First-principles data

TiBe12 in I4/mmm | DFT-LDA | unit cell volume 212.2 Å³ | number of formula units Z 2
AgAu2Cu5 in Cmmm | HISS | unit cell volume 225.9 Å³ | number of formula units Z 2
hexagonal Ir$_{6}$Ga$_{3}$Sn$_{2}$B$_{2}$ in P$\bar{6}$2m | r²SCAN | volume of the conventional unit cell (13 atoms) 196.3 Å³ | volume per atom 15.10 Å³
tetragonal MnPd in P4/mmm | r2SCAN+rVV10 (remark: not the ground state) | cell volume V (2 atoms) 29.77 Å³ | volume per atom 14.89 Å³
hexagonal YPdAs in P$\bar{6}$2m | r²SCAN | cell volume 174.1 Å³ | number of atoms in the cell 9
tetragonal MnRu$_{4}$Sn$_{3}$ in I4/mmm | HSE | conventional cell volume (Z = 2) 250.2 Å³
orthorhombic Sc$_{2}$AlN$_{3}$ in Cmc2$_{1}$ | GGA-PBEsol | unit cell volume 290.9 Å³ | number of atoms in the cell 24
tetragonal Cs$_{2}$PbSnBr$_{6}$ in P4/mmm | revPBE+D3(BJ) | unit cell volume (10 atoms) 401.3 Å³
CaY2In2 in P4/mbm | r²SCAN | volume of the conventional unit cell (10 atoms) 294.2 Å³
rhombohedral Na$_{2}$PbSnF$_{6}$ in R3 | r²SCAN | volume of the conventional unit cell (hexagonal axes, Z = 3) 475.8 Å³ | volume per atom 15.86 Å³
monoclinic Mg$_{2}$GeSnO$_{6}$ in Cc | r²SCAN | volume of the conventional unit cell 508.0 Å³ | number of atoms in the cell 40
V$_{2}$AlC MAX phase in P6$_{3}$/mmc | revPBE | unit-cell volume 97.36 Å³ | number of formula units Z 2
orthorhombic Rb$_{2}$ZrBr$_{3}$Cl$_{3}$ in Fmm2 | SevenNet-0 (machine-learned potential) | volume of the unit cell 1241 Å³ | number of atoms in the cell 36 | volume per atom 34.49 Å³
ZrWGe2 in P-6m2 | r²SCAN | unit-cell volume 74.06 Å³ | number of formula units Z 1
antifluorite Mg$_{2}$Ge | PBEsol+D3(BJ) | unit cell volume 252.3 Å³ | number of formula units Z 4 | volume per atom 21.02 Å³
In5P4As in R3m | GGA-PBE | volume of the unit cell (hexagonal axes) 811.7 Å³ | number of formula units Z 3
Nb in Im-3m | GGA-PBEsol | cell volume (2 atoms) 35.01 Å³
ReB2 in P63/mmc | SevenNet-l3i5 (machine-learned potential) | unit cell volume (Z = 4) 107.5 Å³
tetragonal CaIrAl$_{3}$ in I4mm | r²SCAN | volume of the unit cell (Z = 2) 194.9 Å³ | volume per atom 19.49 Å³
orthorhombic HfW$_{2}$C$_{2}$ in Immm | HSE | cell volume V (Z = 2) 128.0 Å³ | volume per atom 12.80 Å³
tetragonal K$_{5}$NaS$_{3}$ in I$\bar{4}$m2 | HSEsol | volume of the unit cell 562.3 Å³ | number of atoms in the cell 18 | volume per atom 31.24 Å³
hexagonal Ti$_{3}$Mn$_{3}$GeAs$_{2}$ in P$\bar{6}$2m | r²SCAN | cell volume (9 atoms) 135.6 Å³
hexagonal LaMn$_{2}$Ni$_{3}$ in P6/mmm | r²SCAN | unit cell volume 93.78 Å³ | number of atoms in the cell 6
monoclinic KHClI in Pm | DFT-LDA | unit cell volume (Z = 1) 121.4 Å³